Simulation summary

formula  space group  system  theory  electron band mass [m_e]
α-KrF2  I4/mmm  at 4 GPa  DFT (LDA)  0.75